First-principles data

| crystal | space group | theory | result |
|---|---|---|---|
| HAsTeO5 | P2_1/c, monoclinic | r2SCAN+rVV10 shifted to the HSE06 gap | refractive index at 589 nm (along b) 1.92; refractive index at 589 nm (along c) 1.92; refractive index at 589 nm (along a) 2.05 |
| C20H13ClO3 | P-1 | r2SCAN+rVV10 shifted to the HSE06 gap | refractive index at 589 nm (at 44° from c) 1.70; refractive index at 589 nm (at 30° from a) 1.93; refractive index at 589 nm (at 46° from c) 1.99 |
| La3SbO7 | Cmcm, orthorhombic | r2SCAN shifted to the HSE06 gap | refractive index at 589 nm (along a) 1.99; refractive index at 589 nm (along b) 2.01; refractive index at 589 nm (along c) 2.01 |
| BaTa2O3(AsO4)2 | R-3m, rhombohedral | r2SCAN shifted to the HSE06 gap | refractive index at 589 nm (across c) 1.89; refractive index at 589 nm (along c) 1.87 |
| Bi2HfS5 | Cmcm, orthorhombic | r2SCAN+rVV10 shifted to the HSE06 gap | refractive index at 589 nm (along a) 3.81; refractive index at 589 nm (along b) 3.35; refractive index at 589 nm (along c) 3.91 |
| K2Ag2TeO6 | C2/m, monoclinic | r2SCAN shifted to the HSE06 gap | refractive index at 589 nm (at 11° from c) 1.95; refractive index at 589 nm (at 16° from a) 2.82; refractive index at 589 nm (at 9° from b) 8.48 |
| RbTbSnBr6 | P312, trigonal | r2SCAN+rVV10 shifted to the HSE06 gap | refractive index at 589 nm (across c) 2.00; refractive index at 589 nm (along c) 1.93 |
| KLiTiSe3 | C2/c | r2SCAN+rVV10 shifted to the HSE06 gap | refractive index at 589 nm (at 43° from a) 2.38; refractive index at 589 nm (along b) 3.23; refractive index at 589 nm (at 30° from c) 3.69 |
| groatite (NaCaMn2(HPO4)2(PO4)) | - | r2SCAN+U shifted to the HSE06 gap | refractive index at 589 nm (at 57° from a) 1.63; refractive index at 589 nm (at 31° from c) 1.65; refractive index at 589 nm (along b) 1.67 |
| silicon diselenide | I4/mcm, tetragonal | r2SCAN+rVV10 shifted to the HSE06 gap | refractive index at 589 nm (across c) 2.20; refractive index at 589 nm (along c) 2.54 |
| Mo2Si4O7(PO4)4 | P-1, triclinic | r2SCAN+U shifted to the HSE06 gap | refractive index at 589 nm (at 13° from c) 1.63; refractive index at 589 nm (at 11° from a) 1.67; refractive index at 589 nm (at 33° from b) 1.78 |
| Sr2Mn(BO3)2 | R-3m | r2SCAN+U shifted to the HSE06 gap | refractive index at 589 nm (across c) 1.81; refractive index at 589 nm (along c) 1.74 |
| K2MgBr2Cl2 | I4/mmm, tetragonal | r2SCAN+rVV10 shifted to the HSE06 gap | refractive index at 589 nm (across c) 1.69; refractive index at 589 nm (along c) 1.71 |
| RaZrN2 | P4/nmm, tetragonal | r2SCAN shifted to the HSE06 gap | refractive index at 589 nm (across c) 2.88; refractive index at 589 nm (along c) 2.78 |
| KBeScF6 | P2_1/m, monoclinic | r2SCAN shifted to the HSE06 gap | refractive index at 589 nm (nearly perpendicular to the bc plane) 1.47; refractive index at 589 nm (at 10° from c) 1.48; refractive index at 589 nm (along b) 1.49 |
| CaAlNbO5 | C2/c, monoclinic | r2SCAN shifted to the HSE06 gap | refractive index at 589 nm (along b) 1.97; refractive index at 589 nm (perpendicular to the bc plane) 2.00; refractive index at 589 nm (along c) 2.02 |
| Ac3PdO6 | P-1, triclinic | r2SCAN shifted to the HSE06 gap | refractive index at 589 nm (at 32° from a) 1.92; refractive index at 589 nm (at 35° from b) 2.08; refractive index at 589 nm (at 38° from c) 3.06 |
| Na2FeIO6 | P2_1/c, monoclinic | r2SCAN shifted to the HSE06 gap | refractive index at 589 nm (along a) 2.18; refractive index at 589 nm (along b) 2.20; refractive index at 589 nm (perpendicular to the ab plane) 2.24 |
| magnesium metavanadate | Amm2, orthorhombic | r2SCAN shifted to the HSE06 gap | refractive index at 589 nm (along a) 2.04; refractive index at 589 nm (along b) 1.86; refractive index at 589 nm (along c) 2.03 |
| C14H10Cl4Fe2N8 | P2_1/c, monoclinic | r2SCAN+rVV10 shifted to the HSE06 gap | refractive index at 589 nm (at 17° from c) 1.66; refractive index at 589 nm (along b) 2.00; refractive index at 589 nm (at 20° from a) 2.09 |
| C6H7N5O4S | P-1, triclinic | r2SCAN+rVV10 shifted to the HSE06 gap | refractive index at 589 nm (nearly perpendicular to the bc plane) 1.51; refractive index at 589 nm (at 44° from b) 1.81; refractive index at 589 nm (at 31° from c) 1.94 |
| Rb5Se3 | I4/m, tetragonal | r2SCAN+rVV10 shifted to the HSE06 gap | refractive index at 589 nm (across c) 1.97; refractive index at 589 nm (along c) 2.09 |
| Cs3RbCr2Br9 | P-3m1, trigonal | r2SCAN+U+rVV10 shifted to the HSE06 gap | refractive index at 589 nm (across c) 1.90; refractive index at 589 nm (along c) 1.85 |
| Na2RhF6 | P42/mnm | r2SCAN shifted to the HSE06 gap | refractive index at 589 nm (across c) 1.59; refractive index at 589 nm (along c) 1.61 |